Simulation summary

formula & space group & system & functional & remark & result \\
\hline
cadmium telluride & - & complex of indium at the cadmium position and a tellurium-site vacancy & HSE06 & - & charge-state transition level (3+/1+) referenced to the VBM 0.36 eV; charge-state transition level (3+/1+) under the CBM 1.15 eV; charge-state transition level (1+/1-) referenced to the VBM 1.46 eV; charge-state transition level (1+/1-) under the CBM 0.05 eV \\
CdNZr2 & R-3m, #166 & cell parameters taken from MgZr2N & LAK & - & calculated bandgap energy 0.0 eV \\
AsGa2In3N4 & R3m, #160 & +0.75% [0001] uniaxial strain & PBEsol & - & mean density of states in a window of roughly ±0.2 eV centred on EF 0.035 states/eV per atom; strain energy 0.555 meV atom⁻¹; axial stress under uniaxial loading (tensile positive) 1.502 GPa \\
AuCFeSc2 & P4/mmm, #123 & - & r²SCAN & - & interband part of Im ε(ω) at a photon energy of 0.5 eV 57; interband part of Im ε(ω) at a photon energy of 0.75 eV 33; interband part of Im ε(ω) at a photon energy of 1 eV 24; interband part of Im ε(ω) at a photon energy of 1.25 eV 14; interband part of Im ε(ω) at a photon energy of 1.5 eV 11; interband part of Im ε(ω) at a photon energy of 2 eV 15 \\
MoPdTi6 & I4/mmm, #139 & - & r²SCAN & - & C11 196 GPa; C12 117 GPa; C13 106 GPa; C33 155 GPa; C44 54.0 GPa; C66 74.1 GPa \\
Ga2IrO6 & Pnnm, #58 & -1% [100] uniaxial strain & PBEsol & - & mean density of states in a window of roughly ±0.4 eV centred on EF 0.490 states/eV per atom; strain energy 0.383 meV atom⁻¹; axial stress under uniaxial loading (tensile positive) -0.819 GPa \\
CoRuIr2 & P4/mmm & - & r²SCAN & - & calculated bandgap energy 0.0 eV \\
Co2GeLi & Fm-3m, #225 & - & r²SCAN & - & CIE 1976 lightness 79; CIE a* 2; colour coordinate b* 9; CIELAB chroma C* 9 \\
Cs3(NH3)4F3 & I-43d & - & r²SCAN + SOC & - & r2SCAN+SOC band gap 5.70 eV \\
CaO8P2Si & C2/m, #12 & - & r²SCAN & - & band gap pressure coefficient 69.0 meV/GPa; calculated hydrostatic deformation potential of the gap (dE_g/dlnV) -6.08 eV; calculated logarithmic volume derivative of the minimum direct bandgap -6.46 eV; bulk modulus −V(∂P/∂V) 88.2 GPa \\
YGe2TaO8 & I-4 & - & PET-MAD-S 1.6 (machine-learned potential) & without LO-TO splitting & ω_max(Γ) 795 cm⁻¹ \\
SrCaTi2O6 & Pmc21 & - & r²SCAN & - & C44 59.0 GPa; C55 111 GPa; C66 112 GPa \\
film of NbNi3 on AlGaSb2(001) & - & - & r²SCAN with HSE06 band edges & this method failed its lab check & ΦBn 0.56 eV; ΦBp 0.29 eV \\
AsCu3S3Se & Cm, #8 & - & HSE06 & doubtful & calculated bandgap energy 0.5 eV \\
Ga2GeNa2O6 & C2/m, #12 & fluorine at the oxygen position, 8j site at (0.22, 0.16, 0.69), most favorable growth conditions for the defect & r²SCAN with HSE06 band edges & further charges may be stable & defect formation energy at the valence band maximum (q = +1) -2.25 eV; defect formation energy at the valence band maximum (q = -1) 7.50 eV \\
monoclinic hafnium oxide & P2_1/c, #14 & complex of carbon at the oxygen position and zirconium at the hafnium position & HSE06 & - & total magnetic moment in charge state +4 0 μ_B; total magnetic moment in charge state +3 1 μ_B; total magnetic moment in charge state +1 1 μ_B; total magnetic moment in charge state -2 0 μ_B \\